Computed values

formula & symmetry & method & shear modulus [GPa] & Young's modulus [GPa] & Poisson ratio & density [g/cm³] & hydrostatic bulk modulus [GPa] & universal anisotropy index \\
\hline
La2PS & P4/mmm & r²SCAN+rVV10 & 48.4 & 122 & 0.26 & 5.36 & 83.5 & 1.2 \\